## orthorhombic La$_{2}$Cu [#58]
r2SCAN results
volume of the conventional unit cell (6 atoms): 191.9 Å³

## B2 AuZn [#221]
PBE results
volume of the conventional unit cell (Z = 1): 32.37 Å³

## cubic SrHg$_{3}$Ti$_{4}$O$_{12}$ [#204]
r2SCAN results
volume of the conventional unit cell (40 atoms): 459.2 Å³

## cubic CaCdCo$_{4}$O$_{8}$ [#216]
PBE results
volume of the conventional unit cell: 604.6 Å³
number of formula units Z: 4

## monoclinic Mo$_{2}$SeTe$_{3}$ [#8]
rVV10 results
volume of the conventional unit cell: 608.1 Å³
number of formula units Z: 4
volume per atom: 25.34 Å³

## orthorhombic Cr$_{3}$Rh$_{5}$ [#38]
r2SCAN+rVV10 results
volume of the conventional unit cell: 216.3 Å³
number of formula units Z: 2

## orthorhombic Ag$_{2}$ZnSnTe$_{2}$S$_{2}$ [#42]
r2SCAN+rVV10 results
volume of the conventional unit cell (32 atoms): 857.0 Å³

## monoclinic LiScTaCoCu$_{2}$Al$_{3}$ [#6]
PBEsol results
volume of the conventional unit cell: 133.6 Å³
number of formula units Z: 1

## monoclinic Si$_{11}$C$_{13}$ [#8]
HSE06 results
volume of the conventional unit cell (Z = 2): 481.9 Å³
volume per atom: 10.04 Å³

## Cu3PS4 [Pmn21]
MS2 results
volume of the conventional unit cell (16 atoms): 273.6 Å³
volume per atom: 17.10 Å³

## trigonal Cu$_{2}$CdGeO$_{4}$ [#164]
MACE-MPA-0 (machine-learned potential) results
volume of the conventional unit cell (8 atoms): 108.2 Å³

## hexagonal ScTi$_{6}$Ta [#187]
PBEsol results
volume of the conventional unit cell (Z = 1): 139.9 Å³

## C [Fd-3m]
SCAN results
volume of the conventional unit cell: 44.94 Å³
number of atoms in the cell: 8

## Sr2PtO4 [Cmmm]
PBEsol results
volume of the conventional unit cell: 231.4 Å³
number of atoms in the cell: 14

## VO$_{2}$(R)
SCAN results
volume of the conventional unit cell (6 atoms): 58.02 Å³

## monoclinic KC$_{2}$N$_{2}$Br [#12]
PBEsol results
volume of the conventional unit cell: 292.8 Å³
number of formula units Z: 2
volume per atom: 24.40 Å³

## wurtsalt ZnZrN$_{2}$ [#156]
r2SCAN results
volume of the conventional unit cell: 49.24 Å³
number of formula units Z: 1
volume per atom: 12.31 Å³

## cubic SrMg$_{3}$O$_{4}$ [#221]
r2SCAN results
volume of the conventional unit cell (8 atoms): 95.26 Å³

## WO3 [Pbcm]
PET-OMAD-S (machine-learned potential) results
volume of the conventional unit cell: 223.0 Å³
number of atoms in the cell: 16

## hexagonal CrP [#194]
LDA results
volume of the conventional unit cell (Z = 2): 46.61 Å³
volume per atom: 11.65 Å³

## cubic Na$_{3}$ReH$_{6}$ [#225]
PET-OMat-S (machine-learned potential) results
volume of the conventional unit cell (Z = 4): 482.1 Å³
volume per atom: 12.05 Å³

## tetragonal RhPt$_{3}$ [#139]
r2SCAN+rVV10 results
volume of the conventional unit cell (Z = 2): 118.7 Å³
volume per atom: 14.84 Å³

## cubic Li$_{2}$AgSb [#216]
r2SCAN+rVV10 results
volume of the conventional unit cell: 285.3 Å³
number of atoms in the cell: 16

## trigonal SrCu$_{3}$ [#147]
r2SCAN results
volume of the conventional unit cell (Z = 2): 176.9 Å³
volume per atom: 22.11 Å³